First-principles data

With HSE06 hybrid DFT, we obtain for ferropseudobrookite (FeTi2O5) a κ-weighted median phonon MFP (HSE06, BTE, 300 K) of 50.7 nm and a HSE06-BTE ratio of four-phonon to total scattering for heat-conducting modes at room temperature of 8.7 %.